DFT results

TiTeSe in P3m1 by r²SCAN+rVV10 => mean Bader effective charge Q_B of Ti 1.58 e, mean Bader effective charge Q_B of Te -0.66 e, mean Bader effective charge Q_B of Se -0.93 e